| formula | space group | method | remark | result |
|---|---|---|---|---|
| Hf4CrN5 | I4/m, tetragonal | PBEsol | - | volume of the unit cell (20 atoms) 217.7 Å³; volume per atom 10.89 Å³ |
| ZrSi | Fm-3m, cubic | SevenNet-l3i5 (machine-learned potential) | - | volume of the unit cell 159.1 Å³; number of atoms in the cell 8; volume per atom 19.89 Å³ |
| 1T-TaS2 | - | r2SCAN+rVV10 | - | volume of the unit cell 58.38 Å³; number of atoms in the cell 3 |
| Zn4BiVO8 | C2/m, monoclinic | PBE+U | - | volume of the unit cell (Z = 2) 342.4 Å³ |
| CaMnSn | P4/nmm, tetragonal | PBEsol | not the ground state | volume of the unit cell 142.4 Å³; number of formula units Z 2 |
| Zr5O2N5 | C2/m, monoclinic | r2SCAN | - | volume of the unit cell (Z = 2) 287.3 Å³ |
| KBiTe2 | R-3m, rhombohedral | r2SCAN+D4 | - | volume of the unit cell (hexagonal axes) 440.1 Å³; number of formula units Z 3 |
| SrPdAs | P6_3/mmc, hexagonal | r2SCAN | - | volume of the unit cell (Z = 2) 142.4 Å³; volume per atom 23.74 Å³ |
| Ir2SbAsTe2 | Pc, monoclinic | r2SCAN | - | volume of the unit cell (12 atoms) 254.2 Å³ |
| chalcopyrite CuAlSe2 | I-42d, tetragonal | LDA | - | volume of the unit cell (Z = 4) 339.2 Å³; volume per atom 21.20 Å³ |
| KNa2GdI6 | C2, monoclinic | r2SCAN+rVV10 | - | volume of the unit cell 839.8 Å³; number of atoms in the cell 20 |
| tetragonal Na3SbS4 | P-42_1c, tetragonal | vdW-DF-cx | - | volume of the unit cell 367.0 Å³; number of atoms in the cell 16 |
| zinc-blende GaN | F-43m | BLYP | - | volume of the unit cell 98.73 Å³; number of formula units Z 4; volume per atom 12.34 Å³ |
| Ru2RhNiAl4 | Pmm2, orthorhombic | vdW-DF2 | - | volume of the unit cell 111.3 Å³; number of atoms in the cell 8 |
| YMnW2O8 | P-1 | r2SCAN+U | - | volume of the unit cell 291.6 Å³; number of formula units Z 2 |
| GeTe | C2/m, monoclinic | r2SCAN+D3(BJ) | - | volume of the unit cell 250.0 Å³; number of formula units Z 4 |